DFT results

| Crystal | Space group | Case | Functional | Cleavage energy [J/m²] |
|---|---|---|---|---|
| 1T-tantalum disulphide | - | 2D form, 3 layers | PBE+D3(BJ) | 0.6 |
| Sn3S4Se2 | Cm | sheet, 1 layer | PBE+D3(BJ) | 0.3 |